{"compound": "Sr3CaAg2Sb2", "space_group": "P-4m2, tetragonal", "method": "r2SCAN meta-GGA", "cell volume V [Å³]": 241.6, "number of formula units Z": 1, "volume per atom [Å³]": 30.19}
{"compound": "In3GaSe4", "space_group": "Pm, monoclinic", "method": "PET-OMat-S+D3(BJ) (machine-learned potential)", "cell volume (8 atoms) [Å³]": 224.6}
{"compound": "RbAsCl4", "space_group": "C2, monoclinic", "method": "r2SCAN meta-GGA", "volume of the unit cell (Z = 2) [Å³]": 394.0, "volume per atom [Å³]": 32.83}
{"compound": "CsKMg2P2", "space_group": "P4mm, tetragonal", "method": "r2SCAN meta-GGA", "cell volume V [Å³]": 165.3, "number of atoms in the cell": 6, "volume per atom [Å³]": 27.56}
{"compound": "HfCoSi", "space_group": "F-43m, cubic", "method": "MACE-MPA-0 (machine-learned potential)", "unit cell volume [Å³]": 190.9, "number of formula units Z": 4}
{"compound": "TiCu4Al", "space_group": "Cmmm, orthorhombic", "method": "MS-PBEl", "cell volume (12 atoms) [Å³]": 152.2}
{"compound": "Ti8Al4CN3", "space_group": "P-3m1, trigonal", "method": "PET-OMat-S (machine-learned potential)", "cell volume (Z = 1) [Å³]": 215.3}
{"compound": "Cd5Zn3Te8", "space_group": "Cm, monoclinic", "method": "Stillinger-Weber (force field)", "conventional cell volume [Å³]": 1017, "number of formula units Z": 2, "volume per atom [Å³]": 31.77}